| Crystal | Space group | Method | Volume [Å³ per atom] |
|---|---|---|---|
| TaIrCoAl | R3m | r2SCAN | 14.3 |
| TaRhRuCu | F-43m | HSE06 | 14.1 |
| Pt-Cu-Zn compound Pt2CuZn | Cmmm | HSE06 | 13.9 |
| yttrium platinum zinc silicide (Y2Pt4ZnSi3) | P-4m2 | r2SCAN | 17.4 |
| LaTaIr | P4/nmm | r2SCAN | 23.8 |
| PbMg5SSe5 | R3 | r2SCAN | 27.2 |
| scandium zinc gallium sulfide (ScZn3GaS6) | R3m | r2SCAN | 20.3 |
| Fe2PSe3 | Pm | r2SCAN | 15.8 |